BiBrI₂ (space group C2/m, No. 12), T/K = 300 / r2SCAN+rVV10 / median free path (heat carriers) 8.2 nm / median speed (heat carriers) 0.97 km/s / median lifetime (heat carriers) 8.0 ps
Sr2GeF8 (space group C2/m) / DFT-PBEsol / mean electron mass 0.71 m_e
Ba2SrS3 (space group Immm) / WC / calculated smallest direct gap 2.176 eV
Be2SnSiAs4 (space group I-4), Al on Sn's site / hybrid DFT (HSE06) / transition level above valence band (0/-1) 0.03 eV / transition level below conduction band (0/-1) 1.28 eV
BaSn₂Zn₂ (space group P4/nmm, No. 129) / DFT (r2SCAN) / thermal pressure at 300 K (a) 2.8 MPa/K / thermal pressure at 300 K (b) 2.8 MPa/K / thermal pressure at 300 K (c) 2.5 MPa/K
NiS₆Ti₃ (space group R-3, No. 148) / DFT (r2SCAN) / interband ε2 (3 eV) 8.2 / interband ε2 (5 eV) 8.4
C₇H₁₇EuO₁₁ (space group P-1, No. 2) / r2SCAN+rVV10 / electron density of states mass 14 m_e / effective density of conduction states at 300 K 1.3e+21 per cm³ / distance to the next conduction band of its spin 0.00 eV / distance to the conduction bottom of the other spin 3.86 eV / hole mass within layers 42 m_e / hole density of states mass 15 m_e
Al₃CuHf₃Si₂ (space group P-62m, No. 189) / DFT (r2SCAN) / states at the Fermi level per eV per atom of its element (Hf 5d) 0.43 / states at the Fermi level per eV per atom of its element (Cu 3d) 0.029 / states at the Fermi level per eV per atom of its element (Al 3p) 0.059 / states at the Fermi level per eV per atom of its element (Si 3p) 0.031